DFT results

Task: estimate the HISS result for V substituting for Cr (site 1 of 2) in Cr3Mn3O8 (C2/m) (1 in 6) (remark: not the ground state).
Answer: calculated maximum gap around the Fermi energy 3.073 eV, calculated HOMO-LUMO gap 3.073 eV, total spin moment m_s of the cell 45 μB and largest atomic spin magnetic moment 4.279 μB

Q: What does hybrid DFT (HSE06) give for CsAuTe (Pmma)?
A: The calculated maximum gap around the Fermi energy is 1.859 eV and the calculated HOMO-LUMO gap is 1.859 eV.

Q: What does rVV10 give for SbSe11Cl6 (P1) (closely spaced dopants) (remark: doubtful: the cells may differ in a second way, such as a distortion that only some of them made, so their differences needn't come from the stated change)?
A: The calculated maximum gap around the Fermi energy is 0.450 eV and the calculated HOMO-LUMO gap is 0.450 eV.

Q: What does hybrid DFT (HSE06) give for the neutral V_Br defect (site 1 of 3) in CsGaBr4 (Pnma) (24 atoms per supercell)?
A: The calculated maximum gap around the Fermi energy is 1.655 eV, the calculated HOMO-LUMO gap is 1.586 eV, the total spin moment m_s of the cell is 1 μB and the largest atomic spin magnetic moment is 0.286 μB.